First-principles data

Formula	Symmetry	Theory	Result
antiperovskite Mn3SnN	Pm-3m	r²SCAN	C11 153 GPa; C12 58.6 GPa; C44 69.2 GPa
rhombohedral Sc4Ba3O9	R-3m	r²SCAN	C11 249 GPa; C12 81.9 GPa; C13 59.1 GPa; C33 282 GPa; C44 44.1 GPa; C14 -8.3 GPa
Zr2Pt2Zn3	C2/m	r²SCAN	C11 214 GPa; C12 126 GPa; C13 101 GPa; C22 240 GPa; C23 114 GPa; C33 205 GPa
monoclinic Sr4Ge5Si2	P2/m	r²SCAN	C46 -1.2 GPa
K2CdAu4S4	Ibam	r²SCAN	C44 9.2 GPa; C55 8.7 GPa; C66 10.1 GPa
orthorhombic ZrPbO3	Pnma	r²SCAN	C44 75.6 GPa; C55 77.4 GPa; C66 78.6 GPa
monoclinic WTa	Cm	r²SCAN	C46 -0.5 GPa
TiNbGaAl	Pmmm	r²SCAN	C11 170 GPa; C12 130 GPa; C13 121 GPa; C22 189 GPa; C23 114 GPa; C33 191 GPa
C9H12N2O2S	P21	r²SCAN+rVV10	C46 -1.6 GPa
orthorhombic Al2CaTe4	Cccm	r²SCAN+rVV10	C44 5.7 GPa; C55 20.3 GPa; C66 22.3 GPa
orthorhombic CuIO4H	Pnma	r²SCAN+rVV10	C11 71.2 GPa; C12 28.1 GPa; C13 26.9 GPa; C22 107 GPa; C23 24.3 GPa; C33 31.6 GPa
BaAg2GeSe4	I222	r²SCAN+rVV10	C11 96.5 GPa; C12 44.5 GPa; C13 31.6 GPa; C22 51.2 GPa; C23 24.9 GPa; C33 49.0 GPa
YbMo6S8	R-3	r²SCAN	C15 6.8 GPa
triclinic SrC4O4·3H2O	P-1	r²SCAN+rVV10	C24 -3.8 GPa; C25 9.7 GPa; C26 5.6 GPa; C34 7.7 GPa; C35 23.6 GPa; C36 4.6 GPa
Mn2FeTi3(PO4)6	R3	r²SCAN+U	C15 -1.7 GPa
TaNbFe2B2	Amm2	r²SCAN	C44 120 GPa; C55 127 GPa; C66 220 GPa